Computed values

At the r2SCAN meta-GGA level, FePt12Sn3 intermetallic in P4/mmm shows a net magnetic moment μ of 0.00 μB per atom. At the r2SCAN meta-GGA level, lanthanum thorium nitride (LaThN2) in R-3m shows a net magnetic moment μ of 0.00 μB per atom. According to r2SCAN meta-GGA, barium bismuth oxide (Ba2Bi2O) in Pccm has a net magnetic moment μ of 0.00 μB per atom. At the r2SCAN+U level, calcium copper iridium oxide (Ca5Cu2Ir2O12) in P1 shows a net magnetic moment μ of 0.00 μB per atom. According to DFT (PBEsol), Fe4PdNi5 intermetallic in Pmmm has a net magnetic moment μ of 1.42 μB per atom. According to OFR2, barium molybdenum oxide (Ba6Mo3O14) in P3 has a net magnetic moment μ of 0.09 μB per atom. According to mTASK, Fe2Pt3Pd7 intermetallic in C2/m (+5.4% [010]/[100] shear strain) has a net magnetic moment μ of 0.83 μB per atom. At the r2SCAN+U level, thallium tungsten oxide (TlWO3) in I41/a shows a net magnetic moment μ of 0.17 μB per atom. At the r2SCAN meta-GGA level, Y10B14O3 in P-3m1 shows a net magnetic moment μ of 0.00 μB per atom. According to DFT (PBEsol), Fe6CGe2 in P-62m has a net magnetic moment μ of 1.31 μB per atom. According to r2SCAN meta-GGA, BaB4O7 in P21212 has a net magnetic moment μ of 0.00 μB per atom. At the WC level, potassium iron fluoride (KFeF6) in R-3 shows a net magnetic moment μ of 0.38 μB per atom. At the r2SCAN+U level, sodium strontium chromium oxide (NaSrCrO4) in P21/m shows a net magnetic moment μ of 0.14 μB per atom. At the r2SCAN meta-GGA level, Ba4Sr2Ca3 in C2/m shows a net magnetic moment μ of 0.02 μB per atom. According to r2SCAN meta-GGA, LaCoRhGa2 intermetallic in P21/m has a net magnetic moment μ of 0.00 μB per atom. At the HSE06 hybrid DFT level, rocksalt SrO shows a net magnetic moment μ of 0.00 μB per atom. At the r2SCAN meta-GGA level, scandium manganese aluminum silicide (Sc3MnAl3Si2) in P-62m shows a net magnetic moment μ of 0.00 μB per atom. At the r2SCAN+rVV10 level, titanium tantalum sulfide (TiTaS4) in P2/m shows a net magnetic moment μ of 0.00 μB per atom. At the r2SCAN meta-GGA level, zinc cobalt tantalum oxide (Zn2CoTa2O8) in C2/c shows a net magnetic moment μ of 0.00 μB per atom. According to r2SCAN meta-GGA, MoMnRu6 intermetallic in P-6m2 has a net magnetic moment μ of 0.16 μB per atom. According to r2SCAN meta-GGA, Ni2PdPt9 intermetallic in P4/mmm has a net magnetic moment μ of 0.33 μB per atom. At the r2SCAN meta-GGA level, osmium platinum silicide (Os15PtSi16) in R3 shows a net magnetic moment μ of 0.00 μB per atom. At the r2SCAN+rVV10 level, magnesium selenide (MgSe) in P-43m shows a net magnetic moment μ of 0.00 μB per atom. According to r2SCAN meta-GGA, vanadium oxide (VO2) in C2/m (same cell size and shape as MnO2) has a net magnetic moment μ of 0.33 μB per atom. At the r2SCAN meta-GGA level, ZrSi in I41/amd shows a net magnetic moment μ of 0.00 μB per atom. At the r2SCAN meta-GGA level, titanium vanadium oxide (TiVO4) in Pca21 shows a net magnetic moment μ of 0.17 μB per atom. According to r2SCAN+rVV10, ruthenium tantalum oxide (RuTa2O7) in Pnma has a net magnetic moment μ of 0.00 μB per atom. At the PBE+D3 level, Sc2Al intermetallic in P63/mmc shows a net magnetic moment μ of 0.00 μB per atom. At the r2SCAN meta-GGA level, Cs3EuF7 in Cm shows a net magnetic moment μ of 0.45 μB per atom. At the DFT (PBEsol) level, Nd2Cu2Cd intermetallic in Cmmm (remark: 4f moments left out) shows a net magnetic moment μ of 0.00 μB per atom. According to HSE06 hybrid DFT, the (110) surface of Co3Pt5 in P4/mmm (3.8 Å film) (remark: doubtful: the cells may be in different spin or electronic states, so their differences needn't come from the stated change) has a net magnetic moment μ of 1.16 μB per atom. According to r2SCAN meta-GGA, K2TaSbO6 in R3 has a net magnetic moment μ of 0.00 μB per atom.